PbNiF6 in R-3 by r2SCAN+U -> largest spin moment within a sphere 1.75 μB
Mg5Pt3 in C2/m by r2SCAN meta-GGA -> interband ε2 (3 eV) 9.7, interband ε2 (5 eV) 4.4
melt-quenched amorphous Zr33.33O66.67 (at.%), holes trapped by the film itself by HSE06 hybrid DFT (remark: this method missed its lab check; a learned potential made the glass) -> standard deviation over sites of the vertical level above valence band (charge +1 to 0) 0.18 eV
CuAu-I ordered In0.5Ga0.5As in P-4m2, nearest-neighbor Zn_Ga–Zn_Ga pair, long-range-ordered alloy by HSE06 hybrid DFT -> binding energy (positive if they attract) (Fermi level at the valence band's top) -0.29 eV, binding energy (positive if they attract) (Fermi level at mid-gap) -0.29 eV, binding energy (positive if they attract) (Fermi level at the conduction band's bottom) -0.29 eV, binding energy (positive if they attract) (between neutral defects) -0.29 eV
UCoAl in P-62m by r2SCAN meta-GGA -> states at Fermi level with spin-orbit coupling 0.80 per eV per atom
PbSe2 in Pnnm by r2SCAN+rVV10 -> calculated least direct gap 0.70 eV, calculated band gap with spin-orbit coupling 0.00 eV
wurtzite ZnO in P63mc by HLE17 -> calculated widest gap near the Fermi level 2.418 eV, calculated gap between filled and empty levels 2.418 eV [expt.: band gap = 3.2 eV (wurtzite)]
ordered AlSb0.125P0.875 in P3m1 by HSE06 hybrid DFT -> volume 21 Å³ per atom
HfSi on top of Si (111), with interfacial Te by r2SCAN meta-GGA -> interface energy 1.27 J/m²
NaMn3O6 in C2/m by PBEsol+DMFT -> largest lasting moment of a d shell in the paramagnet 2.934 μB, largest instantaneous moment of a d shell 3.138 μB
Sr4PS2 in Cmcm by r2SCAN+rVV10 -> bulk modulus 43 GPa
SrMnSn in P4/nmm, T = 300 K by r2SCAN meta-GGA -> cubic forces at classical thermal displacements percent of harmonic 20, four phonon percent of heat carrying phonons scattering 8, tunnelling percent of conductivity 2
ScMoNi6 in Pmm2 by r2SCAN meta-GGA -> interband ε2 (3 eV) 18, interband ε2 (5 eV) 8.6
Ni2RuRh in I-4m2 by r2SCAN meta-GGA -> absorption of a small sphere in water (400 to 700 nm) 7.1 μm²/μm³, absorption of a small sphere in water (700 to 1350 nm) 1.7 μm²/μm³
ordered Sc0.5Al0.5N in Pmc2_1, Al_i center by r2SCAN with HSE06 band edges (remark: further charges may be stable) -> unpaired electrons (charge +3) 0.00, unpaired electrons (charge +2) 1
AgGaSn2 in P4/mmm by r2SCAN meta-GGA -> resistivity times mean free path along worst axis 13.7 ×10⁻¹⁶ Ω m²
In2AlGaP2Sb2 in Cm, biaxial ε_∥ = -0.8%, (010) plane by DFT (PBEsol) -> volume 27 Å³ per atom
Mg2CdTeS2 in Cmc21 by r2SCAN+rVV10 -> volume 26 Å³ per atom
La2Si3O9 in C2/m by r2SCAN meta-GGA -> bulk over shear modulus 2.03, longitudinal sound speed 7.24 km/s, transverse sound speed 3.95 km/s, mean sound speed 4.40 km/s, Debye temperature 586 K, minimum lattice thermal conductivity 1.7 W/(m K)
FeF2 in Pbca by r2SCAN+U -> mean electron effective mass 0.55 electron masses
Ta2Ir6B in Fm-3m by r2SCAN meta-GGA -> volume 14 Å³ per atom
Be2Sn2PAs3 in C2, biaxial ε_∥ = +3%, (001) plane by DFT (PBEsol) -> lowest optical phonon at the zone centre (negative if imaginary) 82.27 cm⁻¹
ordered CdTe0.2S0.8 in I-4m2, N_Te center, growth conditions most conducive to defect formation by r2SCAN+rVV10 with HSE06 band edges (remark: further charges may be stable) -> formation energy with Fermi level at valence band top (charge +1) 3.55 eV, formation energy with Fermi level at valence band top (charge 0) 2.98 eV, formation energy with Fermi level at valence band top (charge -1) 3.25 eV
Na7BiMg2HgTeO12 in P2 by fully quasi-harmonic phonons in HSE06 (with r2SCAN's k-mesh correction) -> mean linear thermal expansion at 300 K in the full quasi-harmonic approximation by HSE06 18.0 10⁻⁶/K
BaPd2O4 in I4_1/a by r2SCAN meta-GGA -> bulk over shear modulus 3.87, longitudinal sound speed 4.42 km/s, transverse sound speed 1.94 km/s, mean sound speed 2.19 km/s, Debye temperature 267 K, minimum lattice thermal conductivity 0.77 W/(m K)
Ti8CN7 in Fm-3m by DFT (PBEsol) -> formation energy -1.8 eV per atom
CdGeP0.75As1.25 in I-42d, disordered solid solution by HSE06 hybrid DFT -> calculated band gap with spin-orbit coupling 0.91 eV, calculated gap bowing 0.16 eV
Pb3RuO7 in Cmmm by r2SCAN meta-GGA -> states at the Fermi level 0.17 per eV per atom
Th2NiIr in P2_1/m by DFT (PBEsol) -> phonon-limited resistivity at 300 K along the best direction 14.34 μΩ cm, ratio of the highest to the lowest resistivity by direction 1.43, phonon-limited resistivity at 77 K by Ziman's formula 3.57 μΩ cm, rise of the phonon-limited resistivity with temperature at 300 K 0.343 % per K, Drude lifetime of the electrons at 300 K 11.6 fs, plasma energy in PBEsol 5.02 eV
CaZn2GaSi in I-4m2, Pb_Ga center, sublattice concentration 1/5 by N12 -> density of states within about 0.4 eV of the Fermi level 0.287 states/eV per atom
half-Heusler TmPtSb, C_Sb center by HSE06 hybrid DFT (remark: 4f levels left out) -> transition level above valence band (0/-1) 0.01 eV, transition level below conduction band (0/-1) 0.60 eV
Sc4IrCo2 in R-3m, Zn_Co center, sublattice concentration 1/8 by r2SCAN meta-GGA -> density of states within about 0.4 eV of the Fermi level 0.559 states/eV per atom